Calculations on Rb₂PbSn₂Se₄ (C2/m, #12) with r2SCAN + SOC yield a spin splitting ΔEVB of 0.00 meV, a spin-splitting parameter α of the valence band of 0.00 eV Å, a conduction-band spin splitting Δc of 0.00 meV and a conduction-band spin-splitting coefficient α of 0.00 eV Å.

Calculations on C₂₁H₁₆O (P1̄, #2) with r2SCAN + SOC yield a spin splitting ΔEVB of 0.00 meV, a spin-splitting parameter α of the valence band of 0.00 eV Å, a conduction-band spin splitting Δc of 0.00 meV and a conduction-band spin-splitting coefficient α of 0.00 eV Å.

Calculations on Cu₂CdSiSeS₃ (Cm, #8) with r2SCAN + SOC yield a spin splitting ΔEVB of 1 meV, a spin-splitting parameter α of the valence band of 0.09 eV Å, a conduction-band spin splitting Δc of 1 meV and a conduction-band spin-splitting coefficient α of 0.12 eV Å.

With r2SCAN + SOC, we obtain for C₁₄H₈Cl₂N₂O (P1̄, #2) a spin splitting ΔEVB of 0.00 meV, a spin-splitting parameter α of the valence band of 0.00 eV Å, a conduction-band spin splitting Δc of 0.00 meV and a conduction-band spin-splitting coefficient α of 0.00 eV Å.

With r2SCAN + SOC, we obtain for FrNaHgSe₂ (Cmme, #67) a spin splitting ΔEVB of 0.00 meV, a spin-splitting parameter α of the valence band of 0.00 eV Å, a conduction-band spin splitting Δc of 0.00 meV and a conduction-band spin-splitting coefficient α of 0.00 eV Å.

With r2SCAN + SOC, we obtain for Li₆ZnBr₈ (Fm3̄m, #225) a spin splitting ΔEVB of 0.00 meV, a spin-splitting parameter α of the valence band of 0.00 eV Å, a conduction-band spin splitting Δc of 0.00 meV and a conduction-band spin-splitting coefficient α of 0.00 eV Å.

Calculations on BaH₂At (Fmmm, #69) with r2SCAN + SOC yield a spin splitting ΔEVB of 0.00 meV, a spin-splitting parameter α of the valence band of 0.00 eV Å, a conduction-band spin splitting Δc of 0.00 meV and a conduction-band spin-splitting coefficient α of 0.00 eV Å.

Calculations on Ba₂AlNbO₆ (Fm3̄m, #225) with r2SCAN + SOC yield a spin splitting ΔEVB of 0.00 meV, a spin-splitting parameter α of the valence band of 0.00 eV Å, a spin-orbit split-off energy of the conduction band of 0.086 eV, a conduction-band spin splitting Δc of 0.00 meV and a conduction-band spin-splitting coefficient α of 0.00 eV Å.

With r2SCAN + SOC, we obtain for Na2CeO3 (C2/m) a spin splitting ΔEVB of 0.00 meV, a spin-splitting parameter α of the valence band of 0.00 eV Å, a conduction-band spin splitting Δc of 0.00 meV and a conduction-band spin-splitting coefficient α of 0.00 eV Å.

With r2SCAN + SOC, we obtain for Rb₃PaO₄ (P2/c, #13) a spin splitting ΔEVB of 0.00 meV, a spin-splitting parameter α of the valence band of 0.00 eV Å, a conduction-band spin splitting Δc of 0.00 meV and a conduction-band spin-splitting coefficient α of 0.00 eV Å.

Calculations on Rb₂CdP₂S₆ (P2₁/c, #14) with r2SCAN + SOC yield a spin splitting ΔEVB of 0.00 meV, a spin-splitting parameter α of the valence band of 0.00 eV Å, a conduction-band spin splitting Δc of 0.00 meV and a conduction-band spin-splitting coefficient α of 0.00 eV Å.

Calculations on LaAgTiO₄ (P4/nmm, #129) with r2SCAN + SOC yield a spin splitting ΔEVB of 0.00 meV, a spin-splitting parameter α of the valence band of 0.00 eV Å, a conduction-band spin splitting Δc of 0.00 meV and a conduction-band spin-splitting coefficient α of 0.00 eV Å.

With r2SCAN + SOC, we obtain for Rb₂GeO₃ (P2₁/c, #14) a spin splitting ΔEVB of 0.00 meV, a spin-splitting parameter α of the valence band of 0.00 eV Å, a conduction-band spin splitting Δc of 0.00 meV and a conduction-band spin-splitting coefficient α of 0.00 eV Å.

With r2SCAN + SOC, we obtain for Ba₂MgSbAs (Cmc2₁, #36) a spin splitting ΔEVB of 0.00 meV, a spin-splitting parameter α of the valence band of 0.22 eV Å, a conduction-band spin splitting Δc of 0.00 meV and a conduction-band spin-splitting coefficient α of 0.06 eV Å.

With r2SCAN + SOC, we obtain for CrAlP (I4mm, #107) a spin splitting ΔEVB of 0.00 meV, a spin-splitting parameter α of the valence band of 0.13 eV Å and a conduction-band spin splitting Δc of 50 meV.

With r2SCAN + SOC, we obtain for C₃H₁₀N₁₀O (P1̄, #2) a spin splitting ΔEVB of 0.00 meV, a spin-splitting parameter α of the valence band of 0.00 eV Å, a conduction-band spin splitting Δc of 0.00 meV and a conduction-band spin-splitting coefficient α of 0.00 eV Å.